Computed values

compound, symmetry, case, theory, result
BaCr2O5, Pmmn, -, DFT (r2SCAN), hole mass (harmonic mean over directions) 2.037 m_e; shear modulus (Hill average) 40.02 GPa; Young's modulus (Hill average) 101.6 GPa; largest spin moment on one atom 1.593 μB; Poisson's ratio (Hill average) 0.270
hexagonal Au1 Si1 Y1, "P-6m2, no. 187", "(11-20) surface plane, 10.7 Å thick", DFT-PBEsol, work function 4.11 eV
monoclinic F4 Li1 Mn1, "P2_1/c, no. 14", "(010) surface plane, 9.3 Å thick", LDA+U, net magnetic moment 0.67 μB/atom
tetragonal Ir1 Si1 Y1, "P4/nmm, no. 129", -, DFT (r2SCAN), "electrons per atom (filled shells, Y 4d) 2.2; band centre from the Fermi level (filled shells, Y 4d) -2.30 eV; electrons per atom (filled shells, Ir 5d) 8.0; band centre from the Fermi level (filled shells, Ir 5d) -3.64 eV; electrons per atom (filled shells, Si 3p) 2.9; band centre from the Fermi level (filled shells, Si 3p) -3.78 eV"